Calculations on actinium oxybromide in P4/nmm, tetragonal (ion: Cu, by: interstitial, directions: 1) with r2SCAN (on a learned potential's structures, which DFT didn't relax again where its forces were small, with any size correction from that potential's own relaxations) yield an E_m(Cu_i) of 0.95 eV.